DFT results

Co2Ni3Pt3 (Immm) was studied in r2SCAN, where its electric field gradient (EFG) V_zz at cobalt nuclei equals -3.19 ×10²¹ V/m², its Co quadrupolar asymmetry parameter η_Q equals 0.32, its Co quadrupolar coupling magnitude equals 32.4 MHz and its highest-frequency Co NQR line equals 6.87 MHz.
Ti6Pd5Cu (Immm) was studied in r2SCAN, where its electric field gradient (EFG) V_zz at copper nuclei equals -1.45 ×10²¹ V/m², its Cu quadrupolar asymmetry parameter η_Q equals 0.36, its Cu quadrupolar coupling magnitude equals 7.69 MHz and its highest-frequency Cu NQR line equals 3.92 MHz.
Within r2SCAN, PbIn2O5 (Cmcm) is found to have an electric field gradient (EFG) V_zz at lead nuclei of 20.7 ×10²¹ V/m², a Pb quadrupolar asymmetry parameter η_Q of 0.43, an electric field gradient (EFG) V_zz at indium nuclei of 2.87 ×10²¹ V/m², an In quadrupolar asymmetry parameter η_Q of 0.47, an In quadrupolar coupling magnitude of 53.5 MHz and a highest-frequency In NQR line of 8.76 MHz.
Cl4K2Pd (P4/mmm, No. 123) was studied in r2SCAN+rVV10, where its electric field gradient (EFG) V_zz at potassium nuclei equals 0.36 ×10²¹ V/m², its K quadrupolar asymmetry parameter η_Q equals 0.60, its K quadrupolar coupling magnitude equals 0.522 MHz, its highest-frequency K NQR line equals 0.276 MHz, its electric field gradient (EFG) V_zz at chlorine nuclei equals 17.5 ×10²¹ V/m² and its Cl quadrupolar asymmetry parameter η_Q equals 0.10.
CdMgS2 (P-4m2, No. 115) was studied in r2SCAN, where its electric field gradient (EFG) V_zz at magnesium nuclei equals 0.31 ×10²¹ V/m², its Mg quadrupolar asymmetry parameter η_Q equals 0.00, its Mg quadrupolar coupling magnitude equals 1.49 MHz, its highest-frequency Mg NQR line equals 0.446 MHz, its electric field gradient (EFG) V_zz at cadmium nuclei equals -1.40 ×10²¹ V/m² and its Cd quadrupolar asymmetry parameter η_Q equals 0.00.
Within r2SCAN+rVV10, AuEuGdTe3 (P21/m, No. 11) is found to have an electric field gradient (EFG) V_zz at europium nuclei of -5.69 ×10²¹ V/m², a Eu quadrupolar asymmetry parameter η_Q of 0.76, a Eu quadrupolar coupling magnitude of 124 MHz, a highest-frequency Eu NQR line of 34.2 MHz, an electric field gradient (EFG) V_zz at gadolinium nuclei of 2.94 ×10²¹ V/m² and a Gd quadrupolar asymmetry parameter η_Q of 0.99.
stannite-type Cu2HgS4Sn was studied in r2SCAN, where its electric field gradient (EFG) V_zz at copper nuclei equals -0.49 ×10²¹ V/m², its Cu quadrupolar asymmetry parameter η_Q equals 0.00, its Cu quadrupolar coupling magnitude equals 2.63 MHz, its highest-frequency Cu NQR line equals 1.31 MHz, its electric field gradient (EFG) V_zz at tin nuclei equals -2.85 ×10²¹ V/m² and its Sn quadrupolar asymmetry parameter η_Q equals 0.00.
AgSn8Sr2 (P4/mmm, No. 123) was studied in r2SCAN, where its electric field gradient (EFG) V_zz at strontium nuclei equals -0.45 ×10²¹ V/m², its Sr quadrupolar asymmetry parameter η_Q equals 0.00, its Sr quadrupolar coupling magnitude equals 3.29 MHz and its highest-frequency Sr NQR line equals 0.549 MHz.
Sr2Pd2Si (C2/c) was studied in r2SCAN, where its electric field gradient (EFG) V_zz at strontium nuclei equals 7.69 ×10²¹ V/m², its Sr quadrupolar asymmetry parameter η_Q equals 0.89, its Sr quadrupolar coupling magnitude equals 56.7 MHz, its highest-frequency Sr NQR line equals 8.82 MHz, its electric field gradient (EFG) V_zz at palladium nuclei equals 13.8 ×10²¹ V/m² and its Pd quadrupolar asymmetry parameter η_Q equals 0.40.
Within r2SCAN, GePd4Si3 (Pm, No. 6) is found to have an electric field gradient (EFG) V_zz at germanium nuclei of -5.94 ×10²¹ V/m², a Ge quadrupolar asymmetry parameter η_Q of 0.18, a Ge quadrupolar coupling magnitude of 28.2 MHz and a highest-frequency Ge NQR line of 4.68 MHz.
Y6FeBi2 (P-62m) was studied in r2SCAN+rVV10, where its electric field gradient (EFG) V_zz at iron nuclei equals 3.25 ×10²¹ V/m², its Fe quadrupolar asymmetry parameter η_Q equals 0.57, its electric field gradient (EFG) V_zz at bismuth nuclei equals -4.99 ×10²¹ V/m², its Bi quadrupolar asymmetry parameter η_Q equals 0.22, its Bi quadrupolar coupling magnitude equals 50.9 MHz and its highest-frequency Bi NQR line equals 8.44 MHz.
Within r2SCAN+rVV10, Ba3Bi3Sc (P21/c, No. 14) is found to have an electric field gradient (EFG) V_zz at scandium nuclei of 2.31 ×10²¹ V/m², a Sc quadrupolar asymmetry parameter η_Q of 0.20, a Sc quadrupolar coupling magnitude of 12.3 MHz and a highest-frequency Sc NQR line of 2.62 MHz.
Within r2SCAN+rVV10, AgCsHgS2 (Cmme, No. 67) is found to have an electric field gradient (EFG) V_zz at sulfur nuclei of 3.28 ×10²¹ V/m², a S quadrupolar asymmetry parameter η_Q of 0.42, a S quadrupolar coupling magnitude of 5.51 MHz and a highest-frequency S NQR line of 2.84 MHz.
CrB-type AlHf was studied in r2SCAN, where its electric field gradient (EFG) V_zz at hafnium nuclei equals -22.5 ×10²¹ V/m², its Hf quadrupolar asymmetry parameter η_Q equals 0.45, its Hf quadrupolar coupling magnitude equals 1829 MHz, its highest-frequency Hf NQR line equals 384 MHz, its electric field gradient (EFG) V_zz at aluminum nuclei equals 2.05 ×10²¹ V/m² and its Al quadrupolar asymmetry parameter η_Q equals 0.26.
Within r2SCAN+U, As2Ba2FeO6 (C2/m, No. 12) is found to have an electric field gradient (EFG) V_zz at arsenic nuclei of -25.0 ×10²¹ V/m², an As quadrupolar asymmetry parameter η_Q of 0.12, an As quadrupolar coupling magnitude of 188 MHz and a highest-frequency As NQR line of 94.3 MHz.
Within r2SCAN, NiCuSi (P21/m) is found to have an electric field gradient (EFG) V_zz at nickel nuclei of 1.58 ×10²¹ V/m², a Ni quadrupolar asymmetry parameter η_Q of 0.90, a Ni quadrupolar coupling magnitude of 6.17 MHz, a highest-frequency Ni NQR line of 3.47 MHz, an electric field gradient (EFG) V_zz at copper nuclei of -2.77 ×10²¹ V/m² and a Cu quadrupolar asymmetry parameter η_Q of 0.04.
Within r2SCAN+rVV10, C13H17Cl2NO (P21, No. 4) is found to have an electric field gradient (EFG) V_zz at oxygen nuclei of -17.4 ×10²¹ V/m², an O quadrupolar asymmetry parameter η_Q of 0.29, an O quadrupolar coupling magnitude of 10.8 MHz, a highest-frequency O NQR line of 3.18 MHz, an electric field gradient (EFG) V_zz at nitrogen nuclei of 2.69 ×10²¹ V/m² and a N quadrupolar asymmetry parameter η_Q of 0.88.
Br5LaRa (C2/c, No. 15) was studied in r2SCAN+rVV10, where its electric field gradient (EFG) V_zz at radium nuclei equals 8.56 ×10²¹ V/m², its Ra quadrupolar asymmetry parameter η_Q equals 0.23, its electric field gradient (EFG) V_zz at lanthanum nuclei equals 6.82 ×10²¹ V/m², its La quadrupolar asymmetry parameter η_Q equals 0.66, its La quadrupolar coupling magnitude equals 34.0 MHz and its highest-frequency La NQR line equals 6.95 MHz.
Within r2SCAN, Ga5RhSc3 (Amm2, No. 38) is found to have an electric field gradient (EFG) V_zz at rhodium nuclei of 1.69 ×10²¹ V/m² and a Rh quadrupolar asymmetry parameter η_Q of 0.13.
Within r2SCAN, BTiW (Fmmm, No. 69) is found to have an electric field gradient (EFG) V_zz at titanium nuclei of 1.79 ×10²¹ V/m², a Ti quadrupolar asymmetry parameter η_Q of 0.07, a Ti quadrupolar coupling magnitude of 10.7 MHz, a highest-frequency Ti NQR line of 2.29 MHz, an electric field gradient (EFG) V_zz at tungsten nuclei of -3.64 ×10²¹ V/m² and a W quadrupolar asymmetry parameter η_Q of 0.17.
BaRhSn4 (Cmcm, No. 63) was studied in r2SCAN, where its electric field gradient (EFG) V_zz at barium nuclei equals 2.79 ×10²¹ V/m², its Ba quadrupolar asymmetry parameter η_Q equals 0.85, its Ba quadrupolar coupling magnitude equals 15.9 MHz, its highest-frequency Ba NQR line equals 8.85 MHz, its electric field gradient (EFG) V_zz at rhodium nuclei equals 2.47 ×10²¹ V/m² and its Rh quadrupolar asymmetry parameter η_Q equals 0.28.
AsSeS (C2/m) was studied in r2SCAN+rVV10, where its electric field gradient (EFG) V_zz at arsenic nuclei equals -13.7 ×10²¹ V/m², its As quadrupolar asymmetry parameter η_Q equals 0.15, its As quadrupolar coupling magnitude equals 103 MHz, its highest-frequency As NQR line equals 51.6 MHz, its electric field gradient (EFG) V_zz at selenium nuclei equals 28.0 ×10²¹ V/m² and its Se quadrupolar asymmetry parameter η_Q equals 0.14.
Within r2SCAN, Ag3In3Zr2 (Pmmm, No. 47) is found to have an electric field gradient (EFG) V_zz at zirconium nuclei of 2.09 ×10²¹ V/m², a Zr quadrupolar asymmetry parameter η_Q of 0.79, a Zr quadrupolar coupling magnitude of 8.91 MHz and a highest-frequency Zr NQR line of 2.44 MHz.
Within r2SCAN+U, V(PO4)Cl (C2/c) is found to have an electric field gradient (EFG) V_zz at vanadium nuclei of -4.27 ×10²¹ V/m², a V quadrupolar asymmetry parameter η_Q of 0.86, a V quadrupolar coupling magnitude of 5.37 MHz, a highest-frequency V NQR line of 1.06 MHz, an electric field gradient (EFG) V_zz at phosphorus nuclei of -2.89 ×10²¹ V/m² and a P quadrupolar asymmetry parameter η_Q of 0.99.
AsPd2Sn (P21/c, No. 14) was studied in r2SCAN, where its electric field gradient (EFG) V_zz at tin nuclei equals -8.16 ×10²¹ V/m², its Sn quadrupolar asymmetry parameter η_Q equals 0.79, its electric field gradient (EFG) V_zz at arsenic nuclei equals -7.24 ×10²¹ V/m², its As quadrupolar asymmetry parameter η_Q equals 0.72, its As quadrupolar coupling magnitude equals 54.4 MHz and its highest-frequency As NQR line equals 29.5 MHz.
Within r2SCAN+rVV10, TaTe5 (Cmcm) is found to have an electric field gradient (EFG) V_zz at tantalum nuclei of 5.20 ×10²¹ V/m², a Ta quadrupolar asymmetry parameter η_Q of 0.53, a Ta quadrupolar coupling magnitude of 399 MHz and a highest-frequency Ta NQR line of 83.0 MHz.
BiF7Si (P21, No. 4) was studied in r2SCAN, where its electric field gradient (EFG) V_zz at bismuth nuclei equals -15.9 ×10²¹ V/m², its Bi quadrupolar asymmetry parameter η_Q equals 0.99, its Bi quadrupolar coupling magnitude equals 162 MHz, its highest-frequency Bi NQR line equals 24.8 MHz, its electric field gradient (EFG) V_zz at silicon nuclei equals 0.25 ×10²¹ V/m² and its Si quadrupolar asymmetry parameter η_Q equals 0.27.
CoMoO6Sr2 (P21/c, No. 14) was studied in r2SCAN+U, where its electric field gradient (EFG) V_zz at strontium nuclei equals -3.13 ×10²¹ V/m², its Sr quadrupolar asymmetry parameter η_Q equals 0.64, its Sr quadrupolar coupling magnitude equals 23.1 MHz, its highest-frequency Sr NQR line equals 3.72 MHz, its electric field gradient (EFG) V_zz at cobalt nuclei equals 10.2 ×10²¹ V/m² and its Co quadrupolar asymmetry parameter η_Q equals 0.06.
Within r2SCAN+rVV10, C5H7N3OS (P-1, No. 2) is found to have an electric field gradient (EFG) V_zz at oxygen nuclei of 15.8 ×10²¹ V/m², an O quadrupolar asymmetry parameter η_Q of 0.92, an O quadrupolar coupling magnitude of 9.80 MHz, a highest-frequency O NQR line of 2.63 MHz, an electric field gradient (EFG) V_zz at sulfur nuclei of -22.2 ×10²¹ V/m² and a S quadrupolar asymmetry parameter η_Q of 0.83.
Within r2SCAN, Cu2MnSe4 (Imma, No. 74) is found to have an electric field gradient (EFG) V_zz at manganese nuclei of 0.94 ×10²¹ V/m², a Mn quadrupolar asymmetry parameter η_Q of 0.09, a Mn quadrupolar coupling magnitude of 7.50 MHz and a highest-frequency Mn NQR line of 2.25 MHz.
Ti3Mn2Ge3 (P63/mcm) was studied in r2SCAN, where its electric field gradient (EFG) V_zz at titanium nuclei equals -2.28 ×10²¹ V/m², its Ti quadrupolar asymmetry parameter η_Q equals 0.06, its Ti quadrupolar coupling magnitude equals 13.6 MHz, its highest-frequency Ti NQR line equals 2.92 MHz, its electric field gradient (EFG) V_zz at manganese nuclei equals -3.02 ×10²¹ V/m² and its Mn quadrupolar asymmetry parameter η_Q equals 0.00.
In3Sc12Y (P4/mmm, No. 123) was studied in r2SCAN, where its electric field gradient (EFG) V_zz at yttrium nuclei equals 4.11 ×10²¹ V/m² and its Y quadrupolar asymmetry parameter η_Q equals 0.00.